First-principles data

r2SCAN+rVV10 gives Hg4MnAl2Te8 (I-4m2, #119) a crystallographic density D_x of 6.55 g cm⁻³, an energy above the convex hull of competing phases of 9 meV/atom and an energy of cohesion of 2.61 eV per atom.
r2SCAN+U gives Ba3Ti2O6 (I4/mmm, #139) an unscreened free-carrier plasma energy ħω_p of 1.88 eV, a minimum unscreened plasma energy over polarizations of 0.06 eV, a lowest volume plasmon energy E_p of 1.30 eV, a photon-energy span of the clear window above the plasmon of 0.00 eV, a solar absorptance of an opaque sample of 79 % and a visible light transmittance of a 10 nm film of 80 %.
r2SCAN meta-GGA gives CsAlTe2 (C2/c) (temperature: 300) a lattice contribution to the thermal conductivity at 300 K, maximized over direction (Boltzmann equation, r2SCAN functional) of 0.55 W m-1 K-1, an average LTC at 300 K excluding isotope scattering, from r2SCAN Boltzmann transport calculations of 0.45 W m-1 K-1, a four-phonon scattering rate of heat-carrying phonons normalized to their total rate at 300 K (Boltzmann equation, r2SCAN functional) of 16.9 %, a phonon mean free path at 50% cumulative lattice thermal conductivity at 300 K (BTE, r2SCAN) of 16.2 nm, an a-axis lattice thermal conductivity at 300 K (r2SCAN, phonon BTE) of 0.54 W m-1 K-1 and a κ_lat,b (300 K, BTE, r2SCAN) of 0.54 W m-1 K-1.
r2SCAN meta-GGA predicts that LiNiPaS3 (P21/m, #11) has a density-of-states mass of conduction electrons of 16 mₑ, an effective density of states at the conduction band edge at 300 K of 1.6e+21 per cm³, a gap to the next-higher conduction band of 0.00 eV, a m_h of 1.8 mₑ, a hole DOS effective mass of 2.1 mₑ and a valence-band effective DOS at 300 K of 7.4e+19 per cm³.